Calculated properties

When Al₅Ni₃Y₂ (Cmc2₁) is calculated with DFT-r2SCAN, the resistivity–mean free path product along the worst axis is 77.5 ×10⁻¹⁶ Ω m². When Y3Mg4Ag (P4/mmm) is calculated with DFT-r2SCAN, the resistivity–mean free path product along the worst axis is 21.4 ×10⁻¹⁶ Ω m² and the spin polarization of the current is -29 %.